Computed values

- MgAgAs-type PtErSb: DFT-r2SCAN average Er vibrational frequency ω_av 122 cm⁻¹, average Pt vibrational frequency ω_av 96 cm⁻¹, average Sb vibrational frequency ω_av 136 cm⁻¹
- La4O4SeS2 [Amm2]: DFT-r2SCAN average La vibrational frequency ω_av 137 cm⁻¹, average O vibrational frequency ω_av 360 cm⁻¹, average Se vibrational frequency ω_av 117 cm⁻¹, average S vibrational frequency ω_av 214 cm⁻¹
- MnBi2F12 [P1]: r2SCAN+U average Bi vibrational frequency ω_av 123 cm⁻¹, average Mn vibrational frequency ω_av 372 cm⁻¹, average F vibrational frequency ω_av 300 cm⁻¹
- Bi4MgO9 [P2/c]: DFT-r2SCAN average Bi vibrational frequency ω_av 128 cm⁻¹, average Mg vibrational frequency ω_av 240 cm⁻¹, average O vibrational frequency ω_av 381 cm⁻¹
- ZrCu2TeSeS [C2/m]: DFT-r2SCAN average Cu vibrational frequency ω_av 127 cm⁻¹, average Zr vibrational frequency ω_av 167 cm⁻¹, average Te vibrational frequency ω_av 119 cm⁻¹, average Se vibrational frequency ω_av 149 cm⁻¹, average S vibrational frequency ω_av 264 cm⁻¹
- MnTeSe4 [C2/m]: r2SCAN+rVV10 average Mn vibrational frequency ω_av 198 cm⁻¹, average Te vibrational frequency ω_av 116 cm⁻¹, average Se vibrational frequency ω_av 125 cm⁻¹
- AlPoBr [P2_1/c]: r2SCAN+rVV10 average Al vibrational frequency ω_av 284 cm⁻¹, average Po vibrational frequency ω_av 76 cm⁻¹, average Br vibrational frequency ω_av 90 cm⁻¹
- PdSr3NaO6 [R-3c]: DFT-r2SCAN mean vibrational frequency 283 cm⁻¹, Debye temperature from the mean phonon frequency 543 K, largest phonon DOS gap 14 cm⁻¹, phonon zero-point energy E_ZP 52.6 meV per atom, c_v at 298 K 0.471 J/(g K)
- CoMgF4 [I4_1md]: r2SCAN+U average Mg vibrational frequency ω_av 343 cm⁻¹, average Co vibrational frequency ω_av 223 cm⁻¹, average F vibrational frequency ω_av 305 cm⁻¹
- Mg2B24C [P-4n2]: DFT-r2SCAN average Mg vibrational frequency ω_av 316 cm⁻¹, average B vibrational frequency ω_av 716 cm⁻¹, average C vibrational frequency ω_av 718 cm⁻¹
- Ca2Pb [Pnma]: DFT-r2SCAN average Ca vibrational frequency ω_av 143 cm⁻¹, average Pb vibrational frequency ω_av 66 cm⁻¹
- FeVSe2 [P-4m2]: r2SCAN+rVV10 average Fe vibrational frequency ω_av 192 cm⁻¹, average V vibrational frequency ω_av 236 cm⁻¹, average Se vibrational frequency ω_av 152 cm⁻¹
- CHN5O3 [Cc]: r2SCAN+rVV10 average C vibrational frequency ω_av 945 cm⁻¹, average H vibrational frequency ω_av 1593 cm⁻¹, average N vibrational frequency ω_av 794 cm⁻¹, average O vibrational frequency ω_av 488 cm⁻¹
- Ba2NiRuO6 [R-3m]: r2SCAN+U average Ba vibrational frequency ω_av 94 cm⁻¹, average Ni vibrational frequency ω_av 221 cm⁻¹, average Ru vibrational frequency ω_av 258 cm⁻¹, average O vibrational frequency ω_av 366 cm⁻¹
- CrCsP2O7 [P2_1/c]: r2SCAN+U average Cs vibrational frequency ω_av 73 cm⁻¹, average Cr vibrational frequency ω_av 312 cm⁻¹, average P vibrational frequency ω_av 646 cm⁻¹, average O vibrational frequency ω_av 523 cm⁻¹
- yttrium carbodiimide [C2/m]: DFT-r2SCAN average Y vibrational frequency ω_av 176 cm⁻¹, average C vibrational frequency ω_av 871 cm⁻¹, average N vibrational frequency ω_av 587 cm⁻¹
- 3R-tungsten disulphide [R3m]: r2SCAN+rVV10 average W vibrational frequency ω_av 176 cm⁻¹, average S vibrational frequency ω_av 339 cm⁻¹
- SnIn2ZnSb4 [I-42m]: r2SCAN+rVV10 average Zn vibrational frequency ω_av 137 cm⁻¹, average In vibrational frequency ω_av 116 cm⁻¹, average Sn vibrational frequency ω_av 124 cm⁻¹, average Sb vibrational frequency ω_av 122 cm⁻¹
- Nb4N5 [I4/m]: DFT-r2SCAN average Nb vibrational frequency ω_av 193 cm⁻¹, average N vibrational frequency ω_av 518 cm⁻¹
- VMn2O6 [P4_2/mnm]: r2SCAN+U average Mn vibrational frequency ω_av 326 cm⁻¹, average V vibrational frequency ω_av 298 cm⁻¹, average O vibrational frequency ω_av 473 cm⁻¹
- In2CdGeAs4 [I-42m]: r2SCAN+rVV10 average Cd vibrational frequency ω_av 99 cm⁻¹, average In vibrational frequency ω_av 121 cm⁻¹, average Ge vibrational frequency ω_av 187 cm⁻¹, average As vibrational frequency ω_av 174 cm⁻¹
- CoY2GeO6 [P2_1/c]: r2SCAN+U average Y vibrational frequency ω_av 185 cm⁻¹, average Co vibrational frequency ω_av 218 cm⁻¹, average Ge vibrational frequency ω_av 284 cm⁻¹, average O vibrational frequency ω_av 437 cm⁻¹
- V4Cu3YO12 [C2/m]: r2SCAN+U mean vibrational frequency 346 cm⁻¹, Debye temperature from the mean phonon frequency 663 K, largest phonon DOS gap 23 cm⁻¹, phonon zero-point energy E_ZP 64.3 meV per atom, c_v at 298 K 0.577 J/(g K)
- AlAgSiS4 [I-4]: DFT-r2SCAN average Ag vibrational frequency ω_av 73 cm⁻¹, average Al vibrational frequency ω_av 326 cm⁻¹, average Si vibrational frequency ω_av 389 cm⁻¹, average S vibrational frequency ω_av 263 cm⁻¹
- CoBa2F6 [P-1]: r2SCAN+U average Ba vibrational frequency ω_av 103 cm⁻¹, average Co vibrational frequency ω_av 224 cm⁻¹, average F vibrational frequency ω_av 242 cm⁻¹
- Au2SrTe2 [P-3m1]: r2SCAN+rVV10 average Sr vibrational frequency ω_av 104 cm⁻¹, average Au vibrational frequency ω_av 63 cm⁻¹, average Te vibrational frequency ω_av 104 cm⁻¹
- LuRhO3 [Pnma]: DFT-r2SCAN average Lu vibrational frequency ω_av 125 cm⁻¹, average Rh vibrational frequency ω_av 249 cm⁻¹, average O vibrational frequency ω_av 454 cm⁻¹
- IrNiTeO6 [P-31c]: r2SCAN+U average Ni vibrational frequency ω_av 182 cm⁻¹, average Ir vibrational frequency ω_av 197 cm⁻¹, average Te vibrational frequency ω_av 224 cm⁻¹, average O vibrational frequency ω_av 465 cm⁻¹
- manganese(II) fluorosulfate [P-3]: r2SCAN+U+rVV10 average Mn vibrational frequency ω_av 187 cm⁻¹, average S vibrational frequency ω_av 690 cm⁻¹, average O vibrational frequency ω_av 516 cm⁻¹, average F vibrational frequency ω_av 356 cm⁻¹
- C4H6O7Sr [P2_1]: r2SCAN+rVV10 average Sr vibrational frequency ω_av 142 cm⁻¹, average H vibrational frequency ω_av 1706 cm⁻¹, average C vibrational frequency ω_av 946 cm⁻¹, average O vibrational frequency ω_av 470 cm⁻¹